Simulation summary

Compound & Space group & Case & Theory & Work function [eV] & experimental value \\
\hline
CaLa5Au6(100) & Immm, #71 & 7.9 Å film & MS1 & 2.76 & - \\
BaMg2AgSi(100) & I4mm, #107 & 4.5 Å film & DFT (LDA) & 2.63 & - \\
ScTiN2(110) & P4/mmm, #123 & top layer ScTiN2, then ScTiN2 & DFT (r2SCAN) & 2.41 & - \\
BiInTe2(10-11) & R3m, #160 & top layer a half layer of Bi, then In & r²SCAN+rVV10 & 3.60 & - \\
ZrPtPd2(001) & Cmcm, #63 & 9.2 Å film & SOGGA & 4.93 & - \\
MnAl10 & Fd-3m & (110) surface, ending in 3 Al (out of 5 Al) over MnAl & DFT (r2SCAN) & 4.30 & - \\
CeRh2As2 & P4/nmm & (110) surface & DFT (r2SCAN) & 3.66 & - \\
Sb3AsTe3(0001) & R-3m, #166 & - & r²SCAN+D4 & 4.26 & - \\
CaMnFeP2(001) & I-4m2, #119 & top layer Ca, then P & DFT (r2SCAN) & 2.52 & - \\
Co & Fm-3m & (331) surface & DFT (r2SCAN) & 4.62 & Co (fcc, Fm-3m): work function = 5 eV \\
HfAg3(012) & Pmmn, #59 & - & DFT (r2SCAN) & 4.40 & - \\
PrCrB4(110) & Pbam, #55 & top layer PrB, then B & DFT (r2SCAN) & 2.98 & - \\